coccinite (HgI2)
functional: r²SCAN
r2SCAN high-frequency relative permittivity: 5.50

mitscherlichite (K2CuCl4·2H2O)
functional: r²SCAN+rVV10
density ρ: 2.52 g/cm^3
formation energy with respect to competing phases: -3 meV per atom
cohesive energy: 3.42 eV atom⁻¹
measured: density 2.392 g/cm³

nitratine (NaNO3) in R-3c, at 5 GPa
functional: GGA-PBEsol
calculated electronic band gap: 3.09 eV

AlB2-type YB2 in P6/mmm
functional: r²SCAN with the coupling to phonons
electronic heat capacity coefficient γel (r2SCAN functional): 2.84 mJ/(mol K²)